Simulation summary

formula; symmetry; method; result
AlSiO₂(BO₃); P-1; r2SCAN+rVV10; volume of the conventional unit cell (Z = 2) 157.1 Å³
InAl₄P₂Sb₃; R3m; r2SCAN+D3(BJ)-ATM; "volume of the conventional unit cell (hexagonal axes) 791.9 Å³; number of atoms in the cell 30; volume per atom 26.39 Å³"
Y₄Se₃STe₂; C2; SevenNet-l3i5 (machine-learned potential); "volume of the conventional unit cell 641.9 Å³; number of formula units Z 2; volume per atom 32.10 Å³"
Ti₂CuPtAl₄; P4/mmm; r2SCAN meta-GGA; "volume of the conventional unit cell 118.9 Å³; number of formula units Z 1"